Ba2Zn2Sb2O (space group P63/mmc)
functional: r2SCAN+rVV10
heat capacity C<sub>v</sub> at 50 K: 70.7 J/(mol K)
heat capacity C<sub>v</sub> at 100 K: 123.9 J/(mol K)
heat capacity C<sub>v</sub> at 200 K: 156.1 J/(mol K)
heat capacity C<sub>v</sub> at 298 K: 165.2 J/(mol K)
heat capacity C<sub>v</sub> at 600 K: 172.2 J/(mol K)
heat capacity C<sub>v</sub> at 1000 K: 173.6 J/(mol K)

CrNiF<sub>6</sub> (space group R-3)
functional: r2SCAN+U
heat capacity C<sub>v</sub> at 50 K: 23.2 J/(mol K)
heat capacity C<sub>v</sub> at 100 K: 69.6 J/(mol K)
heat capacity C<sub>v</sub> at 200 K: 131.2 J/(mol K)
heat capacity C<sub>v</sub> at 298 K: 160.8 J/(mol K)
heat capacity C<sub>v</sub> at 600 K: 188.0 J/(mol K)
heat capacity C<sub>v</sub> at 1000 K: 195.2 J/(mol K)

Li<sub>2</sub>Na<sub>2</sub>B<sub>2</sub>O<sub>5</sub> (space group Cmcm)
functional: r2SCAN
heat capacity C<sub>v</sub> at 50 K: 23 J/(mol K)
heat capacity C<sub>v</sub> at 100 K: 73 J/(mol K)
heat capacity C<sub>v</sub> at 200 K: 140 J/(mol K)
heat capacity C<sub>v</sub> at 298 K: 179 J/(mol K)
heat capacity C<sub>v</sub> at 600 K: 235 J/(mol K)
heat capacity C<sub>v</sub> at 1000 K: 257 J/(mol K)

AuCuNa<sub>4</sub>As<sub>2</sub> (space group C2/m)
functional: r2SCAN
heat capacity C<sub>v</sub> at 50 K: 76.8 J/(mol K)
heat capacity C<sub>v</sub> at 100 K: 144.8 J/(mol K)
heat capacity C<sub>v</sub> at 200 K: 182.4 J/(mol K)
heat capacity C<sub>v</sub> at 298 K: 191.2 J/(mol K)
heat capacity C<sub>v</sub> at 600 K: 197.6 J/(mol K)
heat capacity C<sub>v</sub> at 1000 K: 199.2 J/(mol K)

magnesium dimolybdate (MgMo<sub>2</sub>O<sub>7</sub>) (space group P2<sub>1</sub>/c)
functional: r2SCAN
heat capacity C<sub>v</sub> at 50 K: 41 J/(mol K)
heat capacity C<sub>v</sub> at 100 K: 88 J/(mol K)
heat capacity C<sub>v</sub> at 200 K: 150 J/(mol K)
heat capacity C<sub>v</sub> at 298 K: 182 J/(mol K)
heat capacity C<sub>v</sub> at 600 K: 224 J/(mol K)
heat capacity C<sub>v</sub> at 1000 K: 239 J/(mol K)

Cu<sub>2</sub>CaSr<sub>3</sub>O<sub>6</sub> (space group Cm)
functional: r2SCAN
heat capacity C<sub>v</sub> at 50 K: 40 J/(mol K)
heat capacity C<sub>v</sub> at 100 K: 121 J/(mol K)
heat capacity C<sub>v</sub> at 200 K: 217 J/(mol K)
heat capacity C<sub>v</sub> at 298 K: 254 J/(mol K)
heat capacity C<sub>v</sub> at 600 K: 287 J/(mol K)
heat capacity C<sub>v</sub> at 1000 K: 295 J/(mol K)

cyclopentadienylcesium (C<sub>5</sub>H<sub>5</sub>Cs) (space group Pnma)
functional: r2SCAN+rVV10
heat capacity C<sub>v</sub> at 50 K: 37 J/(mol K)
heat capacity C<sub>v</sub> at 100 K: 59 J/(mol K)
heat capacity C<sub>v</sub> at 200 K: 82 J/(mol K)
heat capacity C<sub>v</sub> at 298 K: 110 J/(mol K)
heat capacity C<sub>v</sub> at 600 K: 175 J/(mol K)
heat capacity C<sub>v</sub> at 1000 K: 216 J/(mol K)

Ni<sub>3</sub>Cs<sub>2</sub>S<sub>4</sub> (space group Fmmm)
functional: r2SCAN
heat capacity C<sub>v</sub> at 50 K: 67.5 J/(mol K)
heat capacity C<sub>v</sub> at 100 K: 124.2 J/(mol K)
heat capacity C<sub>v</sub> at 200 K: 183.6 J/(mol K)
heat capacity C<sub>v</sub> at 298 K: 203.4 J/(mol K)
heat capacity C<sub>v</sub> at 600 K: 218.7 J/(mol K)
heat capacity C<sub>v</sub> at 1000 K: 222.3 J/(mol K)